| compound | symmetry | case | method | result |
|---|---|---|---|---|
| Zr₂AuZn | Pmmm | - | DFT-HSE06 | lowest zone-center optical phonon frequency (negative if imaginary) 95.99 cm^-1 |
| CuCd₂GaSe₄ | I4̄ | -1.2% biaxial strain in the (110) plane | SevenNet-l3i5 (machine-learned potential) | lowest zone-center optical phonon frequency (negative if imaginary) 46.81 cm^-1 |
| Pt₃Zn₇ | Amm2 | - | PET-OMat-S (machine-learned potential) | lowest zone-center optical phonon frequency (negative if imaginary) 39.05 cm^-1 |
| Ca₂CdZn₂Te₅ | I4̄m2 | - | PET-MAD-S 1.6 (machine-learned potential) | lowest zone-center optical phonon frequency (negative if imaginary) 14.45 cm^-1 |
| TaPtSe₃Te | Cm | -1.2% biaxial strain in the (100) plane | r2SCAN+D3(BJ) | lowest zone-center optical phonon frequency (negative if imaginary) 70.95 cm^-1 |
| ilmenite-type ZnSnO3 | R-3 | +3.6% uniaxial strain along [0001] | HISS | lowest zone-center optical phonon frequency (negative if imaginary) 106.2 cm^-1 |
| ZrTi₂N | Cmmm | - | SevenNet-l3i5 (machine-learned potential) | lowest zone-center optical phonon frequency (negative if imaginary) 132.6 cm^-1 |
| Ba₂LuPO₆ | Fm3̄m | -0.8% biaxial strain in the (001) plane | HISS+SOC | lowest zone-center optical phonon frequency (negative if imaginary) 144.7 cm^-1 |
| Ga3AlPBi3 | Amm2 | - | DFT-r2SCAN | lowest zone-center optical phonon frequency (negative if imaginary) 30.48 cm^-1 |
| SrRu₂GeAs | I4mm | +3% biaxial strain in the (001) plane | DFT-PBEsol | lowest zone-center optical phonon frequency (negative if imaginary) 111.1 cm^-1 |
| Hf₄PtCo | P4/mmm | - | DFT-PBEsol | lowest zone-center optical phonon frequency (negative if imaginary) 53.70 cm^-1 |
| KAlS₂ | I4̄2d | - | rev-vdW-DF2 | lowest zone-center optical phonon frequency (negative if imaginary) 77.94 cm^-1 |
| B7NP6 | I-4m2 | -3.6% uniaxial strain along [001] | DFT-PBEsol | lowest zone-center optical phonon frequency (negative if imaginary) 43.48 cm^-1 |
| FeZn₂Ag | P4/mmm | - | DFT-PBEsol | lowest zone-center optical phonon frequency (negative if imaginary) 83.63 cm^-1 |
| Ti2CuPdAl2 | C2/m | on the lattice of Zr2CuPdAl2 | DFT-PBEsol | lowest zone-center optical phonon frequency (negative if imaginary) 68.20 cm^-1 |
| Hf4Ga3Si5 | Cm | - | DFT-PBEsol | lowest zone-center optical phonon frequency (negative if imaginary) 86.66 cm^-1 |
| PtPdSi4 | P4/mmm | - | DFT-r2SCAN | lowest zone-center optical phonon frequency (negative if imaginary) 86.41 cm^-1 |
| FrAu₂CuSe₂ | C2/m | -1% uniaxial strain along [010] | DFT-PBEsol | lowest zone-center optical phonon frequency (negative if imaginary) 34.75 cm^-1; relative permittivity εr (electronic contribution, averaged over directions) 6.481; directionally averaged long-wavelength refractive index 2.546 |
| Li₂AlRhO₄ | P2/m | - | DFT-PBEsol | lowest zone-center optical phonon frequency (negative if imaginary) 169.9 cm^-1; relative permittivity εr (electronic contribution, averaged over directions) 4.777; directionally averaged long-wavelength refractive index 2.186 |
| MgCdZnTe₃ | R3m | - | HSEsol | lowest zone-center optical phonon frequency (negative if imaginary) 30.21 cm^-1 |
| pyrite-type GeN₂ | Pa3̄ | +0.5% biaxial strain in the (001) plane | r2SCAN+D3(BJ) | lowest zone-center optical phonon frequency (negative if imaginary) 225.9 cm^-1; relative permittivity εr (electronic contribution, averaged over directions) 6.686; directionally averaged long-wavelength refractive index 2.586 |
| Ta₄CuAg₂ | Cmmm | - | DFT-PBEsol | lowest zone-center optical phonon frequency (negative if imaginary) 65.09 cm^-1 |
| VMo | Imma | - | MACE-MPA-0 (machine-learned potential) | lowest zone-center optical phonon frequency (negative if imaginary) 185.7 cm^-1 |
| Sr₂Fe₂OS₂Cl₂ | I4/mmm | - | DFT-HSE06 | lowest zone-center optical phonon frequency (negative if imaginary) 62.05 cm^-1 |